First-principles data

Mn3SnCl8 (manganese tin chloride) [R-3m, No. 166]; r²SCAN+U+rVV10; mean spins with what they induce (Mn) 5 μB
intermetallic MnCuAuGa [F-43m, No. 216]; r2SCAN; mean Bader charge (Mn) 0.86 e; mean Bader charge (Cu) -0.12 e; mean Bader charge (Au) -1.11 e; mean Bader charge (Ga) 0.37 e
Ni3In2Se2 shandite(0001), no spin; PBEsol; surface energy 0.6 J/m2
Ba1 Ga2 Ge2 O8 [P21/c, No. 14]; BLYP; calculated band gap 3.2 eV
CaPd5As2 (calcium palladium arsenide) [Immm, No. 71]; r2SCAN; net moment 0.0 μB/atom
NdRhSi2 (neodymium rhodium silicide) [Cmcm, No. 63]; r2SCAN; colour CIELAB (L*) 74; colour CIELAB (a*) -2; colour CIELAB (b*) 5; colour CIELAB (C*) 5
Ga3BP4 [P-4m2], +1.5% biaxial strain in the (001) plane; MACE-MPA-0+D3(BJ) (machine-learned potential); lowest optical phonon at the zone centre (negative if imaginary) 79.15 cm⁻¹
Bi3InO7 (bismuth indium oxide) [C2221, No. 20]; HSE06 + SOC; undoped Seebeck coefficient (c, 300 K) -29 μV/K; undoped Seebeck coefficient (c, 600 K) 84 μV/K; undoped Seebeck coefficient (c, 900 K) 112 μV/K
Ba3 S2 Se5 Th1 [Imm2, No. 44], Cl substituting for S (ClS), in the growth that favours it most; r²SCAN+rVV10 with HSE06 band edges; formation energy with Fermi level at valence band top (charge +1) 0.17 eV; formation energy with Fermi level at valence band top (charge 0) 0.96 eV; formation energy with Fermi level at valence band top (charge -1) 1.83 eV
intermetallic FePdAl2 [Pm-3m, No. 221]; r2SCAN; density 6.92 g/cm³; energy above competing phases 32 meV/atom; cohesive energy 4.54 eV/atom; states at Fermi level 0.38 per eV per atom
intermetallic Sr5Ni2Zn5 [C2/m, No. 12]; r2SCAN; unscreened plasma energy of free electrons 3.32 eV; least unscreened plasma energy over polarisations 2.99 eV; lowest plasmon 7.03 eV; plasmonic quality −ε1/ε2 at 633 nm 0.57; sunlight absorbed by an opaque piece 35 %; daylight through a 10 nm film 37 %
Cmcm ZrSi2(010) on P-31m SrSb2O6(10-12); r²SCAN+rVV10; shortest distance across 1.92 Å; interface dipole 0.15 eV
C-type scandia, Zn substituting for Sc (ZnSc), site 8a at 0 0 0, in the growth that favours it most; r²SCAN with HSE06 band edges; formation energy with Fermi level at valence band top (charge +2) 1.27 eV; formation energy with Fermi level at valence band top (charge 0) 1.95 eV; formation energy with Fermi level at valence band top (charge -1) 3.18 eV
Cu(N2)(AsF6) [P212121]; r2SCAN; volume 15 Å³/atom
HfB2/BAs(001) interface; r²SCAN with HSE06 band edges (remark: this method failed a lab check: a barrier's change between two contacts on one III–V crystal; this method failed a lab check: a barrier's change between two nitrides or other such compounds on Si or Ge); electron barrier 1.22 eV; hole barrier 0.536 eV
CaAl4O7 [C2/c], holes; HSE06 + SOC (remark: The holes are so heavy that they may hop rather than move in bands, which the calculation assumes); highest power factor over relaxation time (300 K) 12 ×10¹⁰ W/(m K² s); highest power factor over relaxation time (600 K) 12 ×10¹⁰ W/(m K² s); highest power factor over relaxation time (900 K) 11 ×10¹⁰ W/(m K² s)
trirutile Ta2VO6, -1% biaxial strain in the (100) plane; PBEsol+DMFT (remark: not the ground state); largest lasting moment of a d shell in the paramagnet 2.884 μB; largest instantaneous moment of a d shell 2.989 μB
Zr8ON2 [C2/m], neutral N vacancy, N-rich; r2SCAN; unrelaxed formation energy 4.61 eV; change of net moment 0.0 μB
KNH2 (potassium amide) [P21/m, No. 11], (0 0 1) surface plane, terminated by 2 H over N, from the bulk band edges; HSE06; surface electron affinity 0.9 eV
Ba2Ac2S5 (barium actinium sulfide) [Cmce, No. 64]; r²SCAN+rVV10; electrons per atom (filled shells, Ba 5p) 6.0; band centre from the valence band top (filled shells, Ba 5p) -12.03 eV; electrons per atom (filled shells, Ac 6d) 1.8; electrons per atom (filled shells, Ac 5f) 0.5; band centre from the valence band top (filled shells, Ac 5f) -2.30 eV; electrons per atom (filled shells, S 3p) 4.9
Mn5(AsO4)3Cl [P63/m]; r²SCAN+U; electrons per atom (filled shells, Mn 3d) 5.2; band centre from the valence band top (filled shells, Mn 3d) -2.37 eV; electrons per atom (filled shells, As 4s) 0.5; band centre from the valence band top (filled shells, As 4s) -9.58 eV; electrons per atom (filled shells, As 4p) 1.2; band centre from the valence band top (filled shells, As 4p) -5.96 eV
SiC2 (silicon dicarbide) [P42/mmc, No. 131]; r2SCAN; density 2.53 g/cm³; energy above competing phases 588 meV/atom; cohesive energy 6.24 eV/atom; states at Fermi level 0.11 per eV per atom
intermetallic Ca2Mg3Cu [P63/mmc, No. 194]; r2SCAN; mean Bader basin volume (Ca) 17.4 Å³; mean Bader basin volume (Mg) 22.6 Å³; mean Bader basin volume (Cu) 47.2 Å³
CsRb2AsS4 [I-42m]; r²SCAN+rVV10; mean electron mass 0.99 m_e
ordered InSb0.75P0.25 [Pmm2, No. 25]; r²SCAN+rVV10; energy of formation -0.2 eV/atom
Li4In6Se11 (lithium indium selenide) [C2, No. 5], As substituting for Se (AsSe); the study of a defect (r²SCAN+rVV10, along one configuration coordinate); room-temperature width of the acceptor's emission band 0.33 eV; defect's Huang-Rhys factor 14.9
V2ReRu [P4/mmm]; r2SCAN; energy of formation -0.4 eV/atom
As1 Bi1 Se3 [R3m, No. 160], at 2 GPa; HSE06+D3(BJ); volume 23 Å³/atom
Br1 H8 N3 Zn1 [P21/c, No. 14]; r²SCAN+rVV10 shifted to the HSE06 gap; onset of direct absorption at 1 per μm 5.25 eV; calculated onset above band gap 0.09 eV; onset of direct absorption at 10 per μm 6.12 eV; direct absorption at 589 nm 0.00 per μm; efficiency of an ideal solar cell 0.5 μm thick by direct absorption 0.0 %
Bi2SiSe5 [P21/c]; r²SCAN+rVV10; density 5.95 g/cm³; energy above competing phases 99 meV/atom; cohesive energy 3.29 eV/atom
Ga2 Mn1 S3 Se1 [P1, No. 1]; r2SCAN; volume 23 Å³/atom
a-SiO2/largely crystalline HfO2 with a dipole layer of W oxide dosed at 3.6×10¹⁴ cations cm⁻²; r2SCAN (remark: a learned potential made the glass; this method failed its lab check); threshold shift -0.189 V; added thickness 2.286 Å; energy per cation from its crystalline oxide 0.142 eV